ZnSiAsP in Cc by r²SCAN → average Bader charge of Zn 0.63 e, average Bader charge of Si 1.76 e, average Bader charge of As -1.01 e, average Bader charge of P -1.37 e
Li4MnSnW2O12 in P1 by r2SCAN+U shifted to the HSE06 gap → photon energy hν at the 1 per micron onset of direct absorption 3.02 eV, calculated E_onset − E_g 0.22 eV, photon energy hν at the 10 per micron onset of direct absorption 3.42 eV, absorption coefficient at 589 nm from direct transitions 0.00 per μm, ideal PCE at 0.5 μm absorber thickness (direct transitions only) 5.5 %
ThReB4 in Cmmm, electrons by r2SCAN with spin–orbit coupling (remark: The undoped crystal's own electrons and holes change the coefficient by 10 μV/K or more up to 10²¹ per cm³ at 300 K, up to 10²¹ at 600 K and up to 10²¹ at 900 K, and the second set's often at heavier doping and lower temperature too. Those values hang on the overlap, and on giving electrons and holes the same relaxation time. r2SCAN can close a real gap. HSE06 gives these bands no gap) → 600 K Seebeck coefficient when doped to 1e+18 carriers per cubic centimeter -10 μV/K, 600 K Seebeck coefficient when doped to 1e+19 carriers per cubic centimeter -10 μV/K, 600 K Seebeck coefficient when doped to 1e+20 carriers per cubic centimeter -10 μV/K, 600 K Seebeck coefficient when doped to 1e+21 carriers per cubic centimeter -7 μV/K
Hf-Zr-Sn compound HfZr2Sn in P4/mmm by r²SCAN → ΔH_f -0.3 eV/atom